Calculated properties

formula; space group; system; functional; remark; result
CuPO4; Cc; -; r2SCAN+rVV10; -; "energy above the convex hull 120 meV/atom; cohesive energy 4.76 eV per atom; density 3.85 g cm⁻³"
ScCoAl4; Pmma; -; r2SCAN meta-GGA; -; "44 component of the elastic stiffness tensor in Voigt notation 93.5 GPa; 55 component of the elastic stiffness tensor in Voigt notation 76.5 GPa; 66 component of the elastic stiffness tensor in Voigt notation 95.5 GPa"
Ti3MoCo2Si3; Amm2; (010) surface, 10.7 Å film; HSE06 hybrid DFT; -; work function Φ 4.08 eV
Pmc21 ScAlN2 (010) [wurtzite (10-10)] with a Fm-3m MgSe (100) overlayer; -; -; r2SCAN+rVV10 with HSE06 band edges; -; "valence band offset E_v(MgSe) − E_v(ScAlN2) -0.10 eV; conduction band offset E_c(MgSe) − E_c(ScAlN2) -1.78 eV"
Y3Se2S2; C2/m; -; r2SCAN+rVV10; -; "wavelength of the reflectance dip 730 nm; reflectivity at the dip 5 %"
W2MoAl2Si4; C222; -; r2SCAN meta-GGA; -; enthalpy of formation -0.33 eV per atom
CdIn2SnO6; R-3; -; TM; -; enthalpy of formation -1.59 eV per atom
LiFeSeS; I212121; -; r2SCAN meta-GGA; "not the ground state; doubtful"; frequency of the lowest Γ-point optical mode (negative values denote imaginary frequencies) 74.85 cm-1